* KCuP2S5 in P21/c: DFT-r2SCAN VBM-referenced center of mass of the occupied S 3p partial DOS -3.35 eV